Simulation summary

When hexagonal Pd-Tl compound PdTl [P63/mmc, hexagonal] is calculated with r²SCAN, quasi-harmonic to first order, at constant pressure, with the electrons' part, if any, the heat capacity at constant pressure at room temperature (r2SCAN) is 50.8 J/(mol K).
We ran r²SCAN, quasi-harmonic to first order, at constant pressure, with the electrons' part, if any on cubic Ba2DyReO6 (barium dysprosium rhenium oxide) [Fm-3m, cubic] and found that its heat capacity at constant pressure at room temperature (r2SCAN) is 217 J/(mol K).
We ran r²SCAN, quasi-harmonic to first order, at constant pressure, with the electrons' part, if any on monoclinic Ti4GeSi3 [P21/m, monoclinic] and found that its heat capacity at constant pressure at room temperature (r2SCAN) is 176.0 J/(mol K).
When tetragonal Hf-Ti-W-Au compound HfTiWAu [P4/nmm, tetragonal] is calculated with r²SCAN, quasi-harmonic to first order, at constant pressure, with the electrons' part, if any, the heat capacity at constant pressure at room temperature (r2SCAN) is 99.2 J/(mol K).
When tetragonal Hf-Ta-Ni compound HfTaNi [P4/mbm, tetragonal] is calculated with r²SCAN, quasi-harmonic to first order, at constant pressure, with the electrons' part, if any, the heat capacity at constant pressure at room temperature (r2SCAN) is 74.7 J/(mol K).
We ran r²SCAN, quasi-harmonic to first order, at constant pressure, with the electrons' part, if any on zinc-blende beryllium polonide (BePo) [F-43m, cubic] and found that its heat capacity at constant pressure at room temperature (r2SCAN) is 43.2 J/(mol K).
We ran r²SCAN, quasi-harmonic to first order, at constant pressure, with the electrons' part, if any on tetragonal Al2HgSiSb4 [I-42m, tetragonal] and found that its heat capacity at constant pressure at room temperature (r2SCAN) is 185.6 J/(mol K).
When orthorhombic Hf3BN2 [Immm, orthorhombic] is calculated with r²SCAN, quasi-harmonic to first order, at constant pressure, with the electrons' part, if any, the heat capacity at constant pressure at room temperature (r2SCAN) is 119.4 J/(mol K).
We ran r²SCAN, quasi-harmonic to first order, at constant pressure, with the electrons' part, if any on monticellite (CaMgSiO4) [Pnma] and found that its heat capacity at constant pressure at room temperature (r2SCAN) is 123.2 J/(mol K). Experiment gives it a heat capacity of 29.4 cal/(mol K) (298 K).
We ran r²SCAN, quasi-harmonic to first order, at constant pressure, with the electrons' part, if any on MgZn3Se4 [I-42m] and found that its heat capacity at constant pressure at room temperature (r2SCAN) is 188.8 J/(mol K).
When tetragonal dihafnium silicide (Hf2Si) [I4/mcm, tetragonal] is calculated with r²SCAN, quasi-harmonic to first order, at constant pressure, with the electrons' part, if any, the heat capacity at constant pressure at room temperature (r2SCAN) is 70.2 J/(mol K).
When monoclinic Sn2Ru8Fe2Ti5Si3 [C2/m, monoclinic] is calculated with r²SCAN+rVV10, quasi-harmonic to first order, at constant pressure, with the electrons' part, if any, the heat capacity at constant pressure at room temperature (r2SCAN) is 454 J/(mol K).
We ran r²SCAN, quasi-harmonic to first order, at constant pressure, with the electrons' part, if any on orthorhombic terbium metaborate (TbB3O6) [Ibam, orthorhombic] and found that its heat capacity at constant pressure at room temperature (r2SCAN) is 141 J/(mol K).
We ran r²SCAN, quasi-harmonic to first order, at constant pressure, with the electrons' part, if any on rhombohedral Gd-Ni-Al compound GdNi3Al9 [R32, rhombohedral] and found that its heat capacity at constant pressure at room temperature (r2SCAN) is 291 J/(mol K).
When trigonal CaAs2O6 [P-31m, trigonal] is calculated with r²SCAN, quasi-harmonic to first order, at constant pressure, with the electrons' part, if any, the heat capacity at constant pressure at room temperature (r2SCAN) is 156.6 J/(mol K).
We ran r²SCAN, quasi-harmonic to first order, at constant pressure, with the electrons' part, if any on Sr2InTaO6 [P21/c] and found that its heat capacity at constant pressure at room temperature (r2SCAN) is 206 J/(mol K).